DFT results

Compound  Space group  Functional  Unit cell volume [Å³]  Number of formula units Z
Sb2AlP3  P3m1  PET-OMat-S (machine-learned potential)  176.4  1